First-principles data

Calculations on MgZrFe4 (F-43m, cubic) with r2SCAN meta-GGA yield an energy above hull of 71 meV/atom, a cohesive energy of 4.38 eV/atom, a states at Fermi level of 1.10 per eV per atom, an unenhanced Sommerfeld coefficient of 15.60 mJ/(mol K²) and a density of 6.49 g/cm³.